First-principles data

dimanganese nitride (Mn2N) in No. 136 by PBEsol+SOC (remark: other calculations of this phase find no net moment) → net moment per formula unit 4.42 μB
RbFeMo2O8 in P-3m1 by r2SCAN meta-GGA (remark: in its own antiferromagnetic order) → net moment per formula unit 0.00 μB
BiFOPbS in No. 62 by r²SCAN+rVV10 → net moment per formula unit 0.00 μB
O3SrZn2 in No. 36 by GGA-PBEsol → net moment per formula unit 0.00 μB
CoTa4W5 in No. 123 by r²SCAN+rVV10 (remark: another spin order may be lower) → net moment per formula unit 2.03 μB
CoGa3 in P42/mnm by PBE0 → net moment per formula unit 0.00 μB
Zr4C3S in P63/mmc by r2SCAN meta-GGA → net moment per formula unit 0.00 μB
As4SiTe7 in No. 164 by r²SCAN+D4 → net moment per formula unit 0.00 μB
O3SnTi in No. 148 by HSE06 hybrid DFT → net moment per formula unit 0.00 μB
BaOs2F12 in P-1 by r²SCAN+rVV10 → net moment per formula unit 0.00 μB
WVS2Se2 in P3m1 by LDA (VWN) → net moment per formula unit 0.45 μB
Se6Ti2V in No. 12 by vdW-DF2 (remark: other calculations of this phase find no net moment) → net moment per formula unit 1.23 μB
TaMoCo4Al2 in P4/mmm by WC (remark: another spin order may be lower) → net moment per formula unit 4.25 μB
BeSiY2 in No. 38 by r2SCAN meta-GGA → net moment per formula unit 0.82 μB
B2Hf3N2 in No. 166 by r2SCAN meta-GGA → net moment per formula unit 0.00 μB
Mg2Nb2NiO8 in No. 15 by r2SCAN meta-GGA → net moment per formula unit 2.00 μB
CCoO6W in No. 7 by r²SCAN+U+rVV10 → net moment per formula unit 0.00 μB
FeAu5 in Cmmm by r²SCAN+rVV10 (remark: another spin order may be lower) → net moment per formula unit 3.35 μB
LaO2Rb in No. 166 by r2SCAN meta-GGA → net moment per formula unit 0.00 μB
CuGa3Mg3 in No. 12 by r2SCAN meta-GGA → net moment per formula unit 0.00 μB
sodium zinc antimonide (NaZnSb) in No. 129 by r2SCAN meta-GGA → net moment per formula unit 0.00 μB
Co4CuNi3 in No. 12 by GGA-PBEsol (remark: another spin order may be lower) → net moment per formula unit 8.20 μB
BaSc2OF6 in Pm by r2SCAN meta-GGA → net moment per formula unit 0.00 μB
orthorhombic potassium aluminate by r2SCAN meta-GGA → net moment per formula unit 0.00 μB
B1 scandium mononitride by r2SCAN meta-GGA → net moment per formula unit 0.00 μB
Ce5LiS8 in No. 82 by r2SCAN meta-GGA → net moment per formula unit 5.00 μB
Fe4Ge2Zr in No. 136 by DFT-LDA (remark: another spin order may be lower) → net moment per formula unit 4.43 μB
MnWO4 in P2/c by r²SCAN+rVV10 → net moment per formula unit 0.00 μB
CaO2H2 in Pmn21 by GGA-PBE → net moment per formula unit 0.00 μB
CrO6RbS2 in No. 186 by r2SCAN meta-GGA (remark: another spin order may be lower) → net moment per formula unit 3.0 μB
BeMgMn4Se6 in No. 156 by SCAN+rVV10 (remark: another spin order may be lower) → net moment per formula unit 20.00 μB
bismuth iodate sulfate (Bi(IO3)(SO4)) in No. 14 by r²SCAN+rVV10 → net moment per formula unit 0.00 μB